Simulation summary

Compound, Space group, System, Functional, Remark, Result
CeOCl, P4/nmm, -, r2SCAN+U, -, Ce–O nearest-neighbor distance 2.37 angstrom; Ce–Cl nearest-neighbor distance 3.16 angstrom
ScTa5Ru6, Cmmm, -, r2SCAN, -, Drude plasma frequency 4.45 eV; rms Fermi velocity ⟨v_F²⟩^(1/2) 3.87 ×10⁵ m/s; figure of merit ρ0λ 10.9 ×10⁻¹⁶ Ω m²; plasma frequency along the direction where it is lowest 3.96 eV; highest plasma frequency ωp in any direction 4.72 eV; product of bulk resistivity and mean free path (ρ0λ) along the optimal axis 9.63 ×10⁻¹⁶ Ω m²
Mg3Mn2O8, Cmce, 300 K, r2SCAN+U, -, upper cut-off frequency enclosing 50% of the integrated spectral thermal conductivity κ(ω) 83 cm⁻¹; upper cut-off frequency enclosing 90% of the integrated spectral thermal conductivity κ(ω) 194 cm⁻¹
AuBi, Pmma, -, r2SCAN+rVV10, -, volumetric mass density 13.71 g cm⁻³; energy above the convex hull of competing phases 56 meV/atom; cohesion energy 3.09 eV atom⁻¹; D(EF) 0.45 per eV per atom
Ga2B2AsP3, Pm, fixed Al2B2AsP3 cell, HSE06, -, computed smallest valence-to-conduction band gap at the same k-point 1.232 eV
Ni3ZnAl6, P-3m1, -, r2SCAN, -, average volume per atom 14.1 A^3/atom
Ag2HgAuCl6, P1, -, r2SCAN+rVV10, -, maximum sphere-projected spin moment 0.41 μB
B20 RuGe, P2_13, "Va_Ge defect, at the chemical potential limit most favorable to the defect", r2SCAN with HSE06 band edges, -, formation energy in the 0 charge state with the Fermi level at the valence band maximum 1.81 eV; formation energy in the -1 charge state with the Fermi level at the valence band maximum 2.06 eV; formation energy in the -2 charge state with the Fermi level at the valence band maximum 2.48 eV
TiP2Se6, R3, -, r2SCAN+rVV10, -, E above hull 0.0 meV/atom; cohesion energy 3.65 eV atom⁻¹; volumetric mass density 4.19 g cm⁻³
Zr5Zn, P-62m, -, HSE06, -, lowest Γ-point phonon frequency excluding acoustic modes (imaginary reported as negative) 57.42 cm⁻¹
TeS2O8, C2/m, -, r2SCAN+rVV10, -, single-crystal elastic constant C46 -6.5 GPa
CaNiC, P4_2/mmc, -, r2SCAN, -, formation enthalpy -0.04 eV atom⁻¹
Sr6AlIr2O12, C2/m, -, r2SCAN, -, G-modulus 75.8 GPa; modulus of elasticity 193 GPa; Poisson's ratio 0.27; volumetric mass density 6.65 g cm⁻³; bulk modulus (K) 141 GPa; universal elastic anisotropy index 0.08
melt-quenched amorphous Hf0.55Ta0.45O2.225, -, -, r2SCAN+rVV10, a learned potential made the glass, specific mass 8.65 g cm⁻³
La2Ru3Si, R-3m, -, r2SCAN, -, unscreened free-carrier plasma energy ħω_p 3.44 eV; lowest plasmon excitation energy 12.24 eV; −ε′/ε″ (633 nm) 0.25; solar absorptance at zero transmittance 39 %; T_vis of a 10 nm film 21 %; hyperbolic window width 0.00 eV
argyrodite Ag7PS6, -, "Va_Ag defect, 12b site (0.02, 0.35, 0.32), under growth conditions most favorable to the defect", r2SCAN with HSE06 band edges, -, defect formation energy at mid-gap 0.17 eV